Calculated properties

compound & symmetry & case & functional & result \\
\hline
CuPd$_2$V & P4/mmm & - & PET-OMAD-S (machine-learned potential) & softest optical mode frequency at q = 0 (negative if unstable) 113.0 1/cm; average linear CTE at room temperature 11.43 ppm/K; Grüneisen parameter at room temperature 2.207; C$_p$(300 K) 96.12 J/(mol K); entropy at 298.15 K 128.28 J/(mol K) \\
Ru$_2$SrS$_4$O$_2$ & C2 & (001) biaxial strain, ε = -1% & PBEsol+DMFT & Sommerfeld parameter γ 8.523 mJ/(mol K²) \\
(10-10)-oriented WV$_2$ surface & P6$_3$/mmc & film thickness 8.5 Å & PBEsol+DMFT & Sommerfeld parameter γ 7.068 mJ/(mol K²) \\
bulk PdSb$_2$ & - & - & r²SCAN & (V$_{compound}$ − V$_{elements}$)/V$_{elements}$ -11.15 %; formation energy (E$_{form}$) -100.95 kJ/mol; E$_{hull}$ (compound itself excluded from the hull) -16.77 kJ/mol; modulus of elasticity 97.600 GPa; bulk modulus 95.9 GPa; elastic shear modulus 36.7 GPa \\
Pt$_3$Ru$_3$V$_2$ & Pmmm & - & r²SCAN & energy above the convex hull 7 meV per atom; cohesive energy of the solid 6.05 eV/atom; density of states at the Fermi level 0.48 per eV per atom; bare linear specific-heat coefficient γ$_b$ 9.12 mJ/(mol K²); ρ 14.76 g/cm³; formation enthalpy with spin-orbit coupling -0.394 eV/atom \\
In$_4$Ni$_{15}$Zr & P4/mmm & - & r²SCAN & energy above the convex hull 60 meV per atom; cohesive energy of the solid 4.37 eV/atom; density of states at the Fermi level 0.69 per eV per atom; bare linear specific-heat coefficient γ$_b$ 32.6 mJ/(mol K²); ρ 9.38 g/cm³ \\
In$_3$AgAs$_2$Te$_2$ & P-4m2 & - & PET-OMAD-S (machine-learned potential) & softest optical mode frequency at q = 0 (negative if unstable) 33.37 1/cm; average linear CTE at room temperature 7.899 ppm/K; Grüneisen parameter at room temperature 0.849; C$_p$(300 K) 193.76 J/(mol K); entropy at 298.15 K 347.60 J/(mol K) \\
Ga$_3$Zr$_4$Y$_2$C$_3$ & C2/c & - & r²SCAN & energy above the convex hull 81 meV per atom; cohesive energy of the solid 6.00 eV/atom; density of states at the Fermi level 0.32 per eV per atom; bare linear specific-heat coefficient γ$_b$ 9.1 mJ/(mol K²); ρ 6.12 g/cm³ \\